Computed values

Within DFT (r2SCAN), trigonal LaSc(PO4)2 in P-3m1 is found to have a magnitude of the Sc quadrupole coupling constant of 16.4 MHz, a highest Sc NQR frequency of 3.52 MHz, a Vzz(P) of -1.77 ×10²¹ V/m² and a P quadrupolar asymmetry parameter ηQ of 0.00.
Within DFT (r2SCAN), SrSc2O4 in Cmcm is found to have a magnitude of the Sc quadrupole coupling constant of 20.1 MHz and a highest Sc NQR frequency of 4.07 MHz.